Simulation summary

Formula & Symmetry & System & Functional & Remark & Result \\
\hline
CuTi2O2(PO4)2 & P21/c & - & r2SCAN meta-GGA & - & 1D u_rms(Cu) at 298 K 0.087 Å; 1D u_rms(Ti) at 298 K 0.068 Å; 1D u_rms(P) at 298 K 0.065 Å; 1D u_rms(O) at 298 K 0.094 Å \\
V₂SeS₃ & No. 12 & - & r2SCAN+rVV10 & - & magnetic moment per atom 0.34 Bohr magnetons per atom \\
In₄Pt₁₅Mn & No. 123 & - & r2SCAN meta-GGA & - & free-carrier plasma frequency 3.82 eV; rms electron group velocity at E_F 3.20 ×10⁵ m/s; product of electrical resistivity ρ and carrier mean free path λ 12.0 ×10⁻¹⁶ Ω m²; smallest intraband plasma frequency 2.99 eV; maximum plasma frequency 4.17 eV; product of resistivity and electron mean free path along the most favourable axis 10.2 ×10⁻¹⁶ Ω m² \\
Sn₂La₄Ca₂CN & No. 139 & - & HSE12s & doubtful: the cell and its end members may not have kept one structure & alloy formation enthalpy from the P4/mmm parent compounds CaLa₂SnN and CaLa₂SnC -11.38 meV per atom \\
Sn₃GeTe₄ & No. 123 & - & r2SCAN+rVV10 & - & optical reflectivity R at 450 nm 76 %; optical reflectivity R at 550 nm 73 %; optical reflectivity R at 633 nm 78 %; optical reflectivity R at 650 nm 78 % \\
Cr₂PrSi₂C & No. 123 & - & r2SCAN meta-GGA & - & unscreened intraband plasma energy 2.33 eV; unscreened plasma energy (minimum over polarisation directions) 2.14 eV; position of the lowest plasmon resonance 16.96 eV; solar absorptance at zero transmittance 48 %; fraction of daylight transmitted by a 10-nm-thick film 24 %; hyperbolic spectral bandwidth Δ(ħω) 0.00 eV \\
Sn₂Pt₉Rh & No. 123 & - & r2SCAN meta-GGA & - & bulk modulus K 229 GPa \\
ScCrN2 & R-3m & - & r2SCAN meta-GGA & - & percent expansion of the a axis for 1% volume expansion 0.33; Δc/c (%) per 1% ΔV/V 0.34 \\
MoAl₂O₆ & No. 136 & electrons in the conduction band & r2SCAN + spin-orbit coupling & The undoped crystal's own electrons and holes change the coefficient by 10 μV/K or more up to 10¹⁸ per cm³ at 900 K, and the second set's often at heavier doping and lower temperature too. Those values hang on the gap, and on giving electrons and holes the same relaxation time. r2SCAN usually makes a gap too narrow. HSE06 gives these bands a gap of 2.21 eV & Seebeck coefficient (1e+18 cm⁻³ doping, 600 K) -620 μV K⁻¹; Seebeck coefficient (1e+19 cm⁻³ doping, 600 K) -422 μV K⁻¹; Seebeck coefficient (1e+20 cm⁻³ doping, 600 K) -231 μV K⁻¹; Seebeck coefficient (1e+21 cm⁻³ doping, 600 K) -85 μV K⁻¹ \\
Zn₈HfSc₃ & No. 156 & - & r2SCAN meta-GGA & - & principal EFG component V_zz at the Hf site 0.78 ×10²¹ V/m²; η_Q(Hf) 0.00; unsigned quadrupole coupling constant (QCC) of Hf 63.4 MHz; highest Hf NQR frequency 13.6 MHz \\
ZrSr₂BaO₅ & No. 71 & - & r2SCAN + spin-orbit coupling & - & SOC-induced valence-band spin splitting 0.00 meV; spin-splitting coefficient α_VB 0.00 eV Å; conduction-band spin splitting 0.00 meV; conduction band spin splitting parameter α_c 0.00 eV Å \\
CoOs2F12 & P-1 & - & r2SCAN+U+rVV10 & - & average atomic basin volume of cobalt from Bader analysis 9.0 Å^3; average atomic basin volume of osmium from Bader analysis 10.4 Å^3; average atomic basin volume of fluorine from Bader analysis 13.4 Å^3 \\
Ca2YSc & P4mm & - & r2SCAN meta-GGA & - & J_s 0.068 T; spin polarization at the Fermi level -37 % \\
alpha-TiNBr & Pmmn & O on Br's site, in equilibrium with the phases into which the crystal would decompose & r2SCAN+rVV10 with HSE06 band edges & - & defect formation energy at the valence band maximum (q = +1) 2.36 eV; defect formation energy at the valence band maximum (q = -1) 2.64 eV \\
ZnRhPtTa & No. 119 & - & DFT (PBEsol) & without LO-TO splitting & maximum zone-center phonon frequency (no LO-TO splitting) 203 cm^-1 \\
ZnCuLi₃Hf & No. 160 & - & r2SCAN meta-GGA & - & mean atomic volume 14.5 Å³/atom \\